We ran r2SCAN on Sc$_2$FeGa [P4/mmm] and found that its volume is 17.7 Å3/atom.